Task: estimate the r2SCAN meta-GGA result for Ag3GeF9 (C2/c, no. 15).
Answer: fluorine 2p occupation number per atom 5.6 and DOS-weighted average of E − E_VBM over occupied F 2p states -4.04 eV

Task: estimate the r²SCAN+rVV10 with HSE06 band edges result for monolayer MoSe2 on Ir(100) (remark: this method failed a lab check: a barrier's change between two contacts, against spectra).
Answer: n-type SBH 0.938 eV and p-type SBH 0.867 eV

Q: What does DD-r²SCANH+SOC give for Ga4SiGe3O14 (R-3m)?
A: The theoretical E_g is 3.80 eV.

Task: estimate the SG4 result for a free-standing 2D crystal of SnTeS4 (C2/m, no. 12) (1 layer).
Answer: electron band mass 0.41 mₑ

Q: What does r²SCAN+U give for MnSb2O6Se (C2/c, no. 15)?
A: The E above hull is 284 meV/atom, the mass per unit volume is 5.20 g/cc and the formation enthalpy with spin-orbit coupling is -1.319 eV per atom.

Task: estimate the r2SCAN meta-GGA result for SrMnNb2N4 (Cmcm, no. 63).
Answer: magnitude of the Mn quadrupole coupling constant 23.6 MHz, position of the highest-frequency peak in the manganese NQR spectrum 7.02 MHz, EFG tensor eigenvalue V_zz for Nb -6.24 ×10²¹ V/m², Nb-site field-gradient asymmetry parameter 0.19, magnitude of the Nb quadrupole coupling constant 48.3 MHz and position of the highest-frequency peak in the niobium NQR spectrum 8.03 MHz

Q: What does PBE0 give for the complex formed by yttrium at the zirconium position and yttrium at the zirconium position in ZrSiO4 (I4_1/amd, no. 141)?
A: The acceptor ionization energy (0/-1) is 0.89 eV and the (-1/-2) defect level above the top of the valence band is 1.13 eV.

Q: What does r2SCAN meta-GGA give for Al3O3N (Pnma, no. 62) (at 600 K)?
A: The 3rd-order/2nd-order force ratio in percent for thermal displacements with classical statistics is 16, the percent of heat-carrying phonon scattering due to four-phonon processes is 6 and the percentage of lattice thermal conductivity from wave-like tunnelling is 8.

Q: What does r2SCAN meta-GGA give for Ti3TaAl2N2 (P-6m2, no. 187)?
A: The ΔE_f is -1.18 eV per atom.

Task: estimate the r2SCAN meta-GGA result for Ag2AsSe3 (Imm2, no. 44).
Answer: ΔE_f -0.10 eV per atom

Q: What does TASK give for Ruddlesden-Popper Sr2SnO4 (I4/mmm, no. 139) (at 3 GPa)?
A: The absorption edge at α = 10 μm⁻¹ is 6.115 eV, the reflectivity R(λ = 589 nm) is 7.827 %, the refractive index at 589 nm is 1.777, the absorption index k at 589 nm is 0.000, the refractive index at 193 nm is 2.118 and the absorption index k at 193 nm is 0.196.

Q: What does HSE06 hybrid DFT give for Cs2SiSe2S (C2/m)?
A: The theoretical minimum direct energy gap is 3.69 eV and the theoretical electronic band gap E_g with SOC included is 3.60 eV.

Task: estimate the r²SCAN+rVV10 result for the cubic SrF2(110)/tetragonal PbTiO3(100) interface.
Answer: work per unit area to separate the interface into two free surfaces 1.38 J/m2, shortest interatomic distance across the interface 1.98 Å and interface dipole (ID) -0.757 eV

Q: What does r2SCAN meta-GGA give for a sheet of GeSb2Te4 (-2% uniaxial strain along a shortest lattice vector) (remark: doubtful: the k-points may have missed a band edge, or a crossing of bands)?
A: The electron affinity χ is 4.62 eV.

Task: estimate the r²SCAN+SOC result for Lu4S4TeSe (C2/m, no. 12).
Answer: mean atomic volume 26.8 Å³/atom

Task: estimate the r2SCAN meta-GGA result for B2O3-I.
Answer: high-frequency dielectric constant 2.69, ionic permittivity 2.18, refractive index n 1.64, double refraction 0.018, reflectivity below the band gap 0.059 and α_el 3.94 Å³ per formula unit
Experimentally, it has a refractive index of 1.648 (hexagonal, at 589 nm) and a size of the birefringence of 0.033 (hexagonal).

Q: What does PET-OMat-S (machine-learned potential) give for Sc6HfGeN (F-43m, no. 216)?
A: The bulk elastic modulus is 65 GPa.

Q: What does r2SCAN meta-GGA give for CaMgSe2 (P4/mmm, no. 123)?
A: The elastic tensor component C11 is 109 GPa, the elastic tensor component C12 is 37.1 GPa, the elastic tensor component C13 is 26.6 GPa, the elastic tensor component C33 is 119 GPa, the elastic tensor component C44 is 34.4 GPa and the elastic tensor component C66 is 47.0 GPa.

Q: What does r²SCAN+U+rVV10 give for Ni(NO3)2·4H2O (P-1, no. 2)?
A: The average atomic basin volume of nitrogen from Bader analysis is 5.3 Å3, the average atomic basin volume of hydrogen from Bader analysis is 1.7 Å3, the average atomic basin volume of nickel from Bader analysis is 8.9 Å3 and the average atomic basin volume of oxygen from Bader analysis is 14.6 Å3.

Q: What does r2SCAN meta-GGA give for TiPdGe (P-62m) (+2% uniaxial strain along [1-100], other dimensions held)?
A: The electronic density of states near the Fermi level (within about 0.2 eV) is 0.443 states/eV per atom, the strain-induced change in total energy is 4.518 meV/atom and the uniaxial stress (tension positive) is 4.615 GPa.

Q: What does DD-RSH-CAM give for vanadium at the zinc position in Ba3SrZn2W2O12 (R3m, no. 160) (site 3a at 0 0 0.12) (remark: further charges may be stable)?
A: The (+3/+2) defect level above the top of the valence band is 2.23 eV, the (+3/+2) defect level below the bottom of the conduction band is 3.33 eV and the (+1/0) defect level above the top of the valence band is 4.65 eV.

Q: What does r2SCAN meta-GGA give for Ca2LaAg (P4mm)?
A: The shear elastic modulus is 14.6 GPa, the Young's modulus is 36.9 GPa, the Poisson's ratio is 0.26, the mass per unit volume is 3.96 g/cc, the hydrostatic bulk modulus is 25.8 GPa and the universal elastic anisotropy index is 0.30.

Q: What does r2SCAN meta-GGA give for RbNaTeCl6 (P312, no. 149) (-3.6% uniaxial strain along [1-100], other dimensions held)?
A: The strain-induced change in total energy is 2.858 meV/atom and the uniaxial stress (tension positive) is -0.780 GPa.

Task: estimate the r²SCAN+rVV10 result for BiInS2 (P3m1, no. 156).
Answer: E above hull 215 meV/atom, crystal binding energy relative to isolated atoms 3.20 eV per atom, mass per unit volume 5.48 g/cc and formation enthalpy with spin-orbit coupling -0.286 eV per atom